First-principles data

Task: estimate the r²SCAN+rVV10 result for H1 P2 (C2/m).
Answer: C11 33.2 GPa, C12 8.4 GPa, C13 4.6 GPa, C22 170 GPa, C23 9.6 GPa and C33 20.2 GPa

Task: estimate the r2SCAN meta-GGA result for Cu1 Mo2 O8 Zn1 (P1).
Answer: C44 31.0 GPa, C55 24.8 GPa, C66 27.8 GPa, C14 8.2 GPa, C15 3.0 GPa and C16 9.4 GPa

Q: What does r2SCAN meta-GGA give for Au1 Cu1 O4 Y2 (P-6m2)?
A: The C11 is 185 GPa, the C12 is 68.1 GPa, the C13 is 95.3 GPa, the C33 is 288 GPa and the C44 is 9.9 GPa.

Task: estimate the r²SCAN+rVV10 result for Ga1 S1 Sb1 (Cmc21) (remark: elastically unstable).
Answer: C44 1.1 GPa, C55 21.7 GPa and C66 -4.7 GPa

Q: What does r2SCAN meta-GGA give for Ti6SnBi2 (P-62m)?
A: The C11 is 155 GPa, the C12 is 113 GPa, the C13 is 77.4 GPa, the C33 is 142 GPa and the C44 is 42.9 GPa.

Task: estimate the r2SCAN meta-GGA result for Al1 Ga1 Yb1 (P63/mmc).
Answer: C11 161 GPa, C12 36.0 GPa, C13 38.0 GPa, C33 63.1 GPa and C44 67.9 GPa

Task: estimate the r2SCAN meta-GGA result for Hf1 In2 Nb1 (P4/mmm).
Answer: C11 158 GPa, C12 123 GPa, C13 89.0 GPa, C33 175 GPa, C44 84.2 GPa and C66 98.1 GPa

Q: What does r2SCAN meta-GGA give for Zr3Ni2 (P4/mbm) (remark: elastically unstable)?
A: The C11 is 134 GPa, the C12 is 169 GPa, the C13 is 104 GPa, the C33 is 176 GPa, the C44 is 42.8 GPa and the C66 is 49.0 GPa.